Calculations on Mg₂GeSnN₄ in I4̄ with MACE-MPA-0 (machine-learned potential) yield a unit cell volume of 213.2 Å³ and a number of atoms in the cell of 16.
Calculations on La₄Ti₃O₉S₃ in P4/nmm with r²SCANh yield a cell volume of 618.3 Å³, a number of atoms in the cell of 38 and a volume per atom of 16.27 Å³.
Calculations on In₃GaO₆ in R3 with PET-MAD-S 1.6 (machine-learned potential) yield a volume of the unit cell (hexagonal axes) of 356.3 Å³ and a number of formula units Z of 3.
Calculations on Ba₄P₂IBr in P2/m with r²SCAN yield a unit cell volume of 314.7 Å³ and a number of formula units Z of 1.
With GGA-PBE, we obtain for cubic perovskite PbMoO₃ a conventional cell volume (5 atoms) of 64.83 Å³.
Calculations on gallium sesquiselenide (Ga₂Se₃) in R3̄c with PET-OMAD-S (machine-learned potential) yield a cell volume (hexagonal axes) of 639.2 Å³ and a number of formula units Z of 6.
With GAM, we obtain for WZr₂TiN₄ in Pmm2 a volume of the conventional unit cell of 87.86 Å³ and a number of atoms in the cell of 8.
With r²SCAN+rVV10, we obtain for CsCuZrTe3 in Cmcm a volume of the unit cell (Z = 4) of 765.6 Å³.